- FeCo$_{4}$Ga$_{5}$ (P4/mmm): DFT-r2SCAN convex hull distance ΔE$_{hull}$ 75 meV per atom, cohesion energy 3.92 eV atom⁻¹, density of states at the Fermi level 0.23 per eV per atom, γ$_{bare}$ 5.3 mJ/(mol K²), mass density 8.93 g/cc
- MnTiSe$_{4}$ (P2/m): r2SCAN+rVV10 convex hull distance ΔE$_{hull}$ 27 meV per atom, cohesion energy 4.17 eV atom⁻¹, density of states at the Fermi level 0.31 per eV per atom, γ$_{bare}$ 4.32 mJ/(mol K²), mass density 5.35 g/cc